First-principles data

PET-OMAD-S (machine-learned potential) predicts that Ga2AgTi (P4/mmm) has a volume of the unit cell of 62.26 Å³ and a number of atoms in the cell of 4.
MS2 gives Ge2SeTe (R-3m) a volume of the unit cell (hexagonal axes) of 281.6 Å³ and a number of formula units Z of 3.
LDA gives ZnMg3Se4 (R-3m) a volume of the unit cell (hexagonal axes) of 470.4 Å³, a number of formula units Z of 3 and a volume per atom of 19.60 Å³.
r²SCAN predicts that AgCaSi2 (Cmcm) has a volume of the unit cell (16 atoms) of 316.6 Å³.
vdW-DF-cx gives RhIr (P4/mmm) a volume of the unit cell of 27.74 Å³, a number of atoms in the cell of 2 and a volume per atom of 13.87 Å³.
r2SCAN0 predicts that iridium dioxide (IrO2) (P42/mnm) has a volume of the unit cell (6 atoms) of 62.70 Å³.
MACE-MPA-0 (machine-learned potential) gives Cu7Ag2NiPt2 (Pmm2) a volume of the unit cell of 162.8 Å³, a number of formula units Z of 1 and a volume per atom of 13.57 Å³.
r2SCAN+rVV10 gives SnZnCs2Te4 (I-42m) a volume of the unit cell (Z = 2) of 600.8 Å³ and a volume per atom of 37.55 Å³.
r2SCAN+rVV10 predicts that Li7Mn2AgBi4 (Cm) has a volume of the unit cell of 575.1 Å³ and a number of atoms in the cell of 28.
r2SCAN+rVV10 gives FeBSe3 (Cc) a volume of the unit cell (20 atoms) of 385.4 Å³.
r²SCAN gives K4P2Se6·4H2O (Cmce) a volume of the unit cell (96 atoms) of 1782 Å³.
r2SCAN+rVV10 gives NaPrSnSeS2 (P3m1) a volume of the unit cell of 155.6 Å³, a number of atoms in the cell of 6 and a volume per atom of 25.94 Å³.